First-principles data

## tetradymite-type Sb2Te2Se (space group R-3m)
vdW-DF2 results
cell volume V (hexagonal axes): 541.2 Å³
number of atoms in the cell: 15

## tetragonal BaSr2CaSb2O (space group I4mm)
MACE-MPA-0 (machine-learned potential) results
cell volume V: 439.3 Å³
number of formula units Z: 2

## SbGa3P4 (space group P3m1)
LDA results
cell volume V (8 atoms): 175.3 Å³

## Ge2Si3Se5 (space group C2)
r2SCAN+rVV10 results
cell volume V: 1008 Å³
number of formula units Z: 4
volume per atom: 25.19 Å³

## tetragonal KScZr2O6 (potassium scandium zirconium oxide) (space group P4/mmm)
MACE-MPA-0 (machine-learned potential) results
cell volume V: 141.0 Å³
number of atoms in the cell: 10

## TaVN (space group P4/nmm)
PBEsol results
cell volume V (Z = 2): 68.24 Å³

## Zr2O (space group Pnnm)
optB86b-vdW results
cell volume V (Z = 2): 94.28 Å³

## hexagonal RbSr2AsI2 (space group P-6m2)
PBE results
cell volume V (Z = 1): 245.2 Å³

## tetragonal cadmium niobate (space group I-42d)
HSEsol results
cell volume V (44 atoms): 545.6 Å³

## tetragonal MoRh3Zn2 intermetallic (space group P4/mmm)
LDA results
cell volume V: 79.51 Å³
number of atoms in the cell: 6
volume per atom: 13.25 Å³

## H3PO4 (space group P21/c)
r²SCAN results
cell volume V: 319.4 Å³
number of atoms in the cell: 32

## orthorhombic CoPtGeSi (space group Pmn21)
PBEsol results
cell volume V: 111.0 Å³
number of atoms in the cell: 8